Within r²SCAN, intermetallic YHfFe4 (F-43m) is found to have a conventional cell volume of 371.8 Å³ and a number of formula units Z of 4.
Cs4Au2SbP (Amm2) was studied in LDA, where its unit cell volume equals 548.6 Å³ and its number of formula units Z equals 2.
hcp Mg (P63/mmc) was studied in r²SCAN, where its unit cell volume equals 44.79 Å³ and its number of atoms in the cell equals 2.
intermetallic Cu3Ga5Al3 (I4mm) was studied in r²SCAN, where its conventional cell volume (22 atoms) equals 335.9 Å³.
InGa3P2Sb2 (Amm2) was studied in SevenNet-0 (machine-learned potential), where its cell volume equals 424.1 Å³ and its number of formula units Z equals 2.
Within PBEsol, HfZrTi2Ta4Ge4 (Amm2) is found to have a volume of the unit cell (24 atoms) of 418.0 Å³ and a volume per atom of 17.41 Å³.
Within PBEsol, SnSi2Ge3 (Imm2) is found to have a cell volume of 282.1 Å³, a number of formula units Z of 2 and a volume per atom of 23.51 Å³.
Within r2SCAN+rVV10, Al2SiSe (I-42d) is found to have a volume of the conventional unit cell (Z = 4) of 372.2 Å³.
intermetallic CrRh2Sn (Fm-3m) was studied in MACE-MPA-0 (machine-learned potential), where its unit cell volume equals 251.4 Å³ and its number of atoms in the cell equals 16.
Cd3STe2 (Cmc21) was studied in vdW-DF-C09, where its unit cell volume equals 744.5 Å³ and its number of formula units Z equals 4.
Within r²SCAN, copper silver zinc silicide (Cu2Ag6Zn3Si2) (I-43m) is found to have a unit-cell volume (52 atoms) of 784.7 Å³ and a volume per atom of 15.09 Å³.
Within MACE-MPA-0 (machine-learned potential), lutetium indium oxide (Lu6In2O) (Fm-3m) is found to have a volume of the conventional unit cell (36 atoms) of 850.9 Å³ and a volume per atom of 23.64 Å³.
Within r²SCAN, protactinium molybdenum nitride (Pa15MoN16) (Im-3m) is found to have a unit cell volume of 945.3 Å³ and a number of atoms in the cell of 64.
Within MACE-MPA-0 (machine-learned potential), intermetallic V8Pd (I4/mmm) is found to have a cell volume of 242.9 Å³, a number of formula units Z of 2 and a volume per atom of 13.49 Å³.
Within Stillinger-Weber (force field), HgZn3S2Te2 (R3m) is found to have a conventional cell volume (hexagonal axes, 24 atoms) of 598.8 Å³.
TaNbAsN (Pc) was studied in HSE06, where its cell volume V (8 atoms) equals 129.3 Å³.
Within PET-MAD-S 1.6 (machine-learned potential), intermetallic Mg2TlAl2 (P2/m) is found to have a volume of the unit cell (Z = 1) of 103.9 Å³ and a volume per atom of 20.77 Å³.
Within PET-OMAD-S (machine-learned potential), hafnium ruthenium titanium oxide (HfRu2TiO8) (Cmmm) is found to have a conventional cell volume of 262.6 Å³ and a number of formula units Z of 2.
Within r²SCAN, CoNi5Si4 (P21/m) is found to have a conventional cell volume (20 atoms) of 230.2 Å³.
SnSi3O8 (C2) was studied in rigid-ion Morse (force field), where its unit cell volume equals 354.8 Å³ and its number of atoms in the cell equals 24.
intermetallic Co5AgNi4 (P3m1) was studied in PET-OMat-S (machine-learned potential), where its volume of the unit cell (10 atoms) equals 115.7 Å³.
rhodium oxide (Rh4O3) (P321) was studied in r²SCAN, where its conventional cell volume equals 906.3 Å³ and its number of formula units Z equals 11.
Within optB88-vdW, cesium potassium sulfide (CsKS) (Pnma) is found to have a unit cell volume of 415.3 Å³ and a number of formula units Z of 4.
Within PBE, intermetallic CaCuBi (P63mc) is found to have a cell volume of 146.6 Å³ and a number of formula units Z of 2.